Within SevenNet-l3i5 (machine-learned potential), GaSn2As (I-42d) is found to have a volume of the unit cell of 479.9 Å³ and a number of atoms in the cell of 16. Within r2SCAN, CoRhF6 (R-3) is found to have a unit cell volume (hexagonal axes, Z = 3) of 282.7 Å³. CaCu5-type LaCu5 (P6/mmm) was studied in vdW-DF2, where its cell volume V (Z = 1) equals 104.3 Å³. Within r2SCAN, AlIn3AsSb3 (Cm) is found to have a unit cell volume (16 atoms) of 509.8 Å³ and a volume per atom of 31.86 Å³. Within r2SCAN, RbCaSbI6 (P312) is found to have a unit-cell volume (9 atoms) of 438.0 Å³. Within r2SCAN, YCuPb (P63mc) is found to have a unit cell volume (Z = 2) of 134.4 Å³. Ta2MnFe5B2 (P4/mbm) was studied in r2SCAN, where its unit cell volume equals 218.6 Å³ and its number of formula units Z equals 2. Ni3CuGe3Si (Pm) was studied in r2SCAN+rVV10, where its volume of the unit cell equals 105.8 Å³ and its number of formula units Z equals 1. Within r2SCAN, TiPtCuIn (F-43m) is found to have a unit cell volume (16 atoms) of 252.9 Å³. Li2MgI4 (P2/m) was studied in PET-MAD-S 1.6 (machine-learned potential), where its unit cell volume (7 atoms) equals 212.7 Å³ and its volume per atom equals 30.39 Å³. K2MgF4 (I4/mmm) was studied in optB86b-vdW, where its unit cell volume equals 208.5 Å³ and its number of formula units Z equals 2. CaYZn2 (Fm-3m) was studied in SevenNet-l3i5 (machine-learned potential), where its unit cell volume (16 atoms) equals 378.1 Å³ and its volume per atom equals 23.63 Å³. Within r2SCAN, langasite-type La3Zn3SbSi2O14 is found to have a cell volume of 305.7 Å³, a number of atoms in the cell of 23 and a volume per atom of 13.29 Å³. Within r2SCAN, BaPtSn3 (I4mm) is found to have a unit cell volume (10 atoms) of 271.3 Å³. Within r2SCAN+U, CoPt2O6 (P-31m) is found to have a unit cell volume (9 atoms) of 96.48 Å³. Within r2SCAN, ScIn (P4/mmm) is found to have a conventional cell volume of 44.54 Å³ and a number of atoms in the cell of 2.